[HSE06 + spin-orbit coupling] stannite Ag2CdSnSe4, p-type transport: Seebeck coefficient α for a doping density of 1e+18/cm³ at 900 K = 192 μV K⁻¹, Seebeck coefficient α for a doping density of 1e+19/cm³ at 900 K = 480 μV K⁻¹, Seebeck coefficient α for a doping density of 1e+20/cm³ at 900 K = 300 μV K⁻¹, Seebeck coefficient α for a doping density of 1e+21/cm³ at 900 K = 144 μV K⁻¹
[r2SCAN + spin-orbit coupling] ZnPtF6 (R-3), electrons as charge carriers: Seebeck coefficient α for a doping density of 1e+18/cm³ at 900 K = -832 μV K⁻¹, Seebeck coefficient α for a doping density of 1e+19/cm³ at 900 K = -634 μV K⁻¹, Seebeck coefficient α for a doping density of 1e+20/cm³ at 900 K = -435 μV K⁻¹, Seebeck coefficient α for a doping density of 1e+21/cm³ at 900 K = -238 μV K⁻¹
[r2SCAN + spin-orbit coupling] BaGa2Se4 (Cccm), electrons: Seebeck coefficient α for a doping density of 1e+18/cm³ at 900 K = -517 μV K⁻¹, Seebeck coefficient α for a doping density of 1e+19/cm³ at 900 K = -322 μV K⁻¹, Seebeck coefficient α for a doping density of 1e+20/cm³ at 900 K = -150 μV K⁻¹
[r2SCAN + spin-orbit coupling] TiMo2Se4S2 (P3m1), p-type transport (remark: The undoped crystal's own electrons and holes change the coefficient by 10 μV/K or more up to 10²⁰ per cm³ at 300 K, up to 10²⁰ at 600 K and up to 10²¹ at 900 K, and the second set's often at heavier doping and lower temperature too. Those values, of which some even have their sign reversed, hang on the overlap, and on giving electrons and holes the same relaxation time. r2SCAN can close a real gap. HSE06 gives these bands a gap of 0.05 eV): Seebeck coefficient α for a doping density of 1e+18/cm³ at 900 K = 42 μV K⁻¹, Seebeck coefficient α for a doping density of 1e+19/cm³ at 900 K = 43 μV K⁻¹, Seebeck coefficient α for a doping density of 1e+20/cm³ at 900 K = 51 μV K⁻¹, Seebeck coefficient α for a doping density of 1e+21/cm³ at 900 K = 94 μV K⁻¹
[r2SCAN+U + spin-orbit coupling] strontium nickelate (SrNiO3) (P63mc), p-type transport: Seebeck coefficient α for a doping density of 1e+18/cm³ at 900 K = 744 μV K⁻¹, Seebeck coefficient α for a doping density of 1e+19/cm³ at 900 K = 546 μV K⁻¹, Seebeck coefficient α for a doping density of 1e+20/cm³ at 900 K = 350 μV K⁻¹, Seebeck coefficient α for a doping density of 1e+21/cm³ at 900 K = 179 μV K⁻¹
[HSE06 + spin-orbit coupling] potassium molybdate (K2MoO4) (C2/m), p-type transport: Seebeck coefficient α for a doping density of 1e+18/cm³ at 900 K = 798 μV K⁻¹, Seebeck coefficient α for a doping density of 1e+19/cm³ at 900 K = 600 μV K⁻¹, Seebeck coefficient α for a doping density of 1e+20/cm³ at 900 K = 402 μV K⁻¹, Seebeck coefficient α for a doping density of 1e+21/cm³ at 900 K = 211 μV K⁻¹
[r2SCAN + spin-orbit coupling] Ag2GaBO4 (I-4), holes (remark: The undoped crystal's own electrons and holes change the coefficient by 10 μV/K or more up to 10¹⁸ per cm³ at 600 K and up to 10¹⁹ at 900 K, and the second set's often at heavier doping and lower temperature too. Those values, of which some even have their sign reversed, hang on the gap, and on giving electrons and holes the same relaxation time. r2SCAN usually makes a gap too narrow. HSE06 gives these bands a gap of 2.03 eV): Seebeck coefficient α for a doping density of 1e+18/cm³ at 900 K = -382 μV K⁻¹, Seebeck coefficient α for a doping density of 1e+19/cm³ at 900 K = 348 μV K⁻¹, Seebeck coefficient α for a doping density of 1e+20/cm³ at 900 K = 473 μV K⁻¹, Seebeck coefficient α for a doping density of 1e+21/cm³ at 900 K = 278 μV K⁻¹
[r2SCAN + spin-orbit coupling] HfVO4F (C2/m), electrons as charge carriers: Seebeck coefficient α for a doping density of 1e+18/cm³ at 900 K = -733 μV K⁻¹, Seebeck coefficient α for a doping density of 1e+19/cm³ at 900 K = -535 μV K⁻¹, Seebeck coefficient α for a doping density of 1e+20/cm³ at 900 K = -339 μV K⁻¹, Seebeck coefficient α for a doping density of 1e+21/cm³ at 900 K = -160 μV K⁻¹
[HSE06 + spin-orbit coupling] La4NiO8 (Cmmm), p-type transport: Seebeck coefficient α for a doping density of 1e+18/cm³ at 900 K = 827 μV K⁻¹, Seebeck coefficient α for a doping density of 1e+19/cm³ at 900 K = 628 μV K⁻¹, Seebeck coefficient α for a doping density of 1e+20/cm³ at 900 K = 430 μV K⁻¹, Seebeck coefficient α for a doping density of 1e+21/cm³ at 900 K = 235 μV K⁻¹
[r2SCAN + spin-orbit coupling] double perovskite strontium magnesium molybdate (I4/m), p-type transport: Seebeck coefficient α for a doping density of 1e+18/cm³ at 900 K = 852 μV K⁻¹, Seebeck coefficient α for a doping density of 1e+19/cm³ at 900 K = 653 μV K⁻¹, Seebeck coefficient α for a doping density of 1e+20/cm³ at 900 K = 455 μV K⁻¹, Seebeck coefficient α for a doping density of 1e+21/cm³ at 900 K = 258 μV K⁻¹
[HSE06 + spin-orbit coupling] Sr3P3N7 (P2/c), electrons: Seebeck coefficient α for a doping density of 1e+18/cm³ at 900 K = -763 μV K⁻¹, Seebeck coefficient α for a doping density of 1e+19/cm³ at 900 K = -565 μV K⁻¹, Seebeck coefficient α for a doping density of 1e+20/cm³ at 900 K = -366 μV K⁻¹, Seebeck coefficient α for a doping density of 1e+21/cm³ at 900 K = -169 μV K⁻¹
[r2SCAN + spin-orbit coupling] Ag2Al2Te3Se (C2), p-type transport: Seebeck coefficient α for a doping density of 1e+18/cm³ at 900 K = 671 μV K⁻¹, Seebeck coefficient α for a doping density of 1e+19/cm³ at 900 K = 474 μV K⁻¹, Seebeck coefficient α for a doping density of 1e+20/cm³ at 900 K = 287 μV K⁻¹, Seebeck coefficient α for a doping density of 1e+21/cm³ at 900 K = 131 μV K⁻¹
[HSE06 + spin-orbit coupling] BaSr2Te3 (P-3m1), p-type transport: Seebeck coefficient α for a doping density of 1e+18/cm³ at 900 K = 607 μV K⁻¹, Seebeck coefficient α for a doping density of 1e+19/cm³ at 900 K = 409 μV K⁻¹, Seebeck coefficient α for a doping density of 1e+20/cm³ at 900 K = 219 μV K⁻¹, Seebeck coefficient α for a doping density of 1e+21/cm³ at 900 K = 72 μV K⁻¹
[r2SCAN + spin-orbit coupling] Zn5Te4Se (P3m1), electrons as charge carriers (remark: The undoped crystal's own electrons and holes change the coefficient by 10 μV/K or more up to 10¹⁸ per cm³ at 900 K, and the second set's often at heavier doping and lower temperature too. Those values hang on the gap, and on giving electrons and holes the same relaxation time. r2SCAN usually makes a gap too narrow. HSE06 gives these bands a gap of 1.22 eV): Seebeck coefficient α for a doping density of 1e+18/cm³ at 900 K = -395 μV K⁻¹, Seebeck coefficient α for a doping density of 1e+19/cm³ at 900 K = -212 μV K⁻¹, Seebeck coefficient α for a doping density of 1e+20/cm³ at 900 K = -64 μV K⁻¹
[r2SCAN + spin-orbit coupling] Na2ZnSiO4 (Pc), holes (remark: The holes are so heavy that they may hop rather than move in bands, which the calculation assumes): Seebeck coefficient α for a doping density of 1e+18/cm³ at 900 K = 861 μV K⁻¹, Seebeck coefficient α for a doping density of 1e+19/cm³ at 900 K = 662 μV K⁻¹, Seebeck coefficient α for a doping density of 1e+20/cm³ at 900 K = 464 μV K⁻¹, Seebeck coefficient α for a doping density of 1e+21/cm³ at 900 K = 266 μV K⁻¹
[r2SCAN + spin-orbit coupling] double perovskite Na2LiAlH6, electrons as charge carriers: Seebeck coefficient α for a doping density of 1e+18/cm³ at 900 K = -734 μV K⁻¹, Seebeck coefficient α for a doping density of 1e+19/cm³ at 900 K = -536 μV K⁻¹, Seebeck coefficient α for a doping density of 1e+20/cm³ at 900 K = -340 μV K⁻¹, Seebeck coefficient α for a doping density of 1e+21/cm³ at 900 K = -162 μV K⁻¹
[r2SCAN + spin-orbit coupling] alpha-BaTi(PO4)2, electrons as charge carriers: Seebeck coefficient α for a doping density of 1e+18/cm³ at 900 K = -792 μV K⁻¹, Seebeck coefficient α for a doping density of 1e+19/cm³ at 900 K = -594 μV K⁻¹, Seebeck coefficient α for a doping density of 1e+20/cm³ at 900 K = -395 μV K⁻¹, Seebeck coefficient α for a doping density of 1e+21/cm³ at 900 K = -193 μV K⁻¹
[hybrid DFT (HSE06)] HoPtSb (F-43m), electrons as charge carriers: Seebeck coefficient α for a doping density of 1e+18/cm³ at 900 K = -204 μV K⁻¹, Seebeck coefficient α for a doping density of 1e+19/cm³ at 900 K = -500 μV K⁻¹, Seebeck coefficient α for a doping density of 1e+20/cm³ at 900 K = -325 μV K⁻¹, Seebeck coefficient α for a doping density of 1e+21/cm³ at 900 K = -152 μV K⁻¹
[HSE06 + spin-orbit coupling] CaPd3Ti4O12 (Im-3), electrons as charge carriers: Seebeck coefficient α for a doping density of 1e+18/cm³ at 900 K = -827 μV K⁻¹, Seebeck coefficient α for a doping density of 1e+19/cm³ at 900 K = -629 μV K⁻¹, Seebeck coefficient α for a doping density of 1e+20/cm³ at 900 K = -431 μV K⁻¹, Seebeck coefficient α for a doping density of 1e+21/cm³ at 900 K = -236 μV K⁻¹
[HSE06 + spin-orbit coupling] zinc-blende ZnS, p-type transport: Seebeck coefficient α for a doping density of 1e+18/cm³ at 900 K = 734 μV K⁻¹, Seebeck coefficient α for a doping density of 1e+19/cm³ at 900 K = 536 μV K⁻¹, Seebeck coefficient α for a doping density of 1e+20/cm³ at 900 K = 340 μV K⁻¹, Seebeck coefficient α for a doping density of 1e+21/cm³ at 900 K = 158 μV K⁻¹
[r2SCAN + spin-orbit coupling] CsAu2F7 (C2/c), electrons: Seebeck coefficient α for a doping density of 1e+18/cm³ at 900 K = -788 μV K⁻¹, Seebeck coefficient α for a doping density of 1e+19/cm³ at 900 K = -589 μV K⁻¹, Seebeck coefficient α for a doping density of 1e+20/cm³ at 900 K = -390 μV K⁻¹, Seebeck coefficient α for a doping density of 1e+21/cm³ at 900 K = -187 μV K⁻¹
[r2SCAN + spin-orbit coupling] Al2CS (P-4m2), electrons (remark: The undoped crystal's own electrons and holes change the coefficient by 10 μV/K or more up to 10¹⁸ per cm³ at 900 K, and the second set's often at heavier doping and lower temperature too. Those values hang on the gap, and on giving electrons and holes the same relaxation time. r2SCAN usually makes a gap too narrow. HSE06 gives these bands a gap of 1.18 eV): Seebeck coefficient α for a doping density of 1e+18/cm³ at 900 K = -419 μV K⁻¹, Seebeck coefficient α for a doping density of 1e+19/cm³ at 900 K = -278 μV K⁻¹, Seebeck coefficient α for a doping density of 1e+20/cm³ at 900 K = -111 μV K⁻¹
[r2SCAN + spin-orbit coupling] ZrPdSi (Pnma), holes (remark: The undoped crystal's own electrons and holes change the coefficient by 10 μV/K or more up to 10²¹ per cm³ at 300 K, up to 10²¹ at 600 K and up to 10²¹ at 900 K, and the second set's often at heavier doping and lower temperature too. Those values, of which some even have their sign reversed, hang on the overlap, and on giving electrons and holes the same relaxation time. HSE06 gives these bands no gap): Seebeck coefficient α for a doping density of 1e+18/cm³ at 900 K = -17 μV K⁻¹, Seebeck coefficient α for a doping density of 1e+19/cm³ at 900 K = -16 μV K⁻¹, Seebeck coefficient α for a doping density of 1e+20/cm³ at 900 K = -8 μV K⁻¹, Seebeck coefficient α for a doping density of 1e+21/cm³ at 900 K = 53 μV K⁻¹
[r2SCAN + spin-orbit coupling] TeSe2 (P-3m1), electrons as charge carriers (remark: The undoped crystal's own electrons and holes change the coefficient by 10 μV/K or more up to 10¹⁸ per cm³ at 300 K, up to 10¹⁹ at 600 K and up to 10²⁰ at 900 K, and the second set's often at heavier doping and lower temperature too. Those values, of which some even have their sign reversed, hang on the gap, and on giving electrons and holes the same relaxation time. r2SCAN usually makes a gap too narrow. HSE06 gives these bands a gap of 0.15 eV): Seebeck coefficient α for a doping density of 1e+18/cm³ at 900 K = 19 μV K⁻¹, Seebeck coefficient α for a doping density of 1e+19/cm³ at 900 K = -18 μV K⁻¹, Seebeck coefficient α for a doping density of 1e+20/cm³ at 900 K = -136 μV K⁻¹